DFT results

According to PBE, orthorhombic Cd2SeSO8 in Amm2 has a conventional cell volume of 348.9 Å³, a number of formula units Z of 2 and a volume per atom of 14.54 Å³.
According to rev-vdW-DF2, monoclinic As4S2TeSeCl4 in Cm (remark: doubtful: it relaxed to a cell whose proportions differ from the given one's by over 8%) has a cell volume of 577.6 Å³ and a number of formula units Z of 2.
According to LDA, bct indium has a unit cell volume of 50.08 Å³ and a number of atoms in the cell of 2.
At the LDA level, cubic Ta3Se in Pm-3n shows a conventional cell volume (Z = 2) of 131.4 Å³.
At the EAM (force field) level, cubic ZrNiCuAl in F-43m shows a unit-cell volume (16 atoms) of 239.8 Å³.
According to LDA, CSe2 in Pbcn has a volume of the conventional unit cell of 302.1 Å³, a number of atoms in the cell of 12 and a volume per atom of 25.18 Å³.
According to r2SCAN, hexagonal Sr10O(AsO4)6 in P-6 has a unit cell volume of 651.9 Å³ and a number of formula units Z of 1.
At the r2SCAN level, rhombohedral Cu2HN in R3m shows a unit cell volume (hexagonal axes) of 115.2 Å³ and a number of formula units Z of 3.
At the Stillinger-Weber (force field) level, Zn2SSe in P3m1 shows a unit cell volume of 255.5 Å³ and a number of formula units Z of 3.
At the r2SCAN level, Mn2Ni12AlCd in I4/mmm shows a cell volume V of 367.8 Å³ and a number of formula units Z of 2.
According to r²SCAN+U, triclinic Ca4Y2Al7Cr2SiO24 in P1 has a volume of the unit cell (Z = 2) of 870.4 Å³.
At the r²SCAN+SOC level, orthorhombic ScRhZnAu in Pmmm shows a unit cell volume (Z = 1) of 63.45 Å³.
According to vdW-DF-cx, monoclinic Mo4S5Te3 in Pm has a volume of the unit cell of 246.4 Å³ and a number of formula units Z of 1.
According to PBEsol, orthorhombic Y3Au4As4 in Immm has a cell volume V of 454.6 Å³ and a number of formula units Z of 2.
At the PBE+U level, rhombohedral BaEu2WO6 in R-3 shows a unit cell volume (hexagonal axes) of 497.7 Å³ and a number of formula units Z of 3.
At the PBEsol level, tetragonal Hf2Ti2BiSb in I4mm shows a cell volume V of 242.9 Å³, a number of atoms in the cell of 12 and a volume per atom of 20.24 Å³.